Calculated properties

- Ga$_{4}$CdP$_{4}$S (R3m), Co incorporated on the Ga sublattice, Wyckoff 3a (0, 0, 0.2), at the chemical potential limit that most favors the defect: r2SCAN with HSE06 band edges (remark: further charges may be stable) energy of formation for net charge +1 with the electron chemical potential at the VBM 1.64 eV, energy of formation for net charge 0 with the electron chemical potential at the VBM 1.90 eV, energy of formation for net charge -1 with the electron chemical potential at the VBM 2.15 eV, energy of formation for net charge -2 with the electron chemical potential at the VBM 4.02 eV, energy of formation for net charge -3 with the electron chemical potential at the VBM 6.76 eV, energy of formation for net charge -4 with the electron chemical potential at the VBM 9.67 eV
- SbO(AsO4) (P212121), Cl on O's site, site 4a at 0.05 0.5 0.97, in the growth that favours it most: r2SCAN with HSE06 band edges energy of formation for net charge +1 with the electron chemical potential at the VBM -0.72 eV, energy of formation for net charge 0 with the electron chemical potential at the VBM 2.38 eV, energy of formation for net charge -1 with the electron chemical potential at the VBM 4.94 eV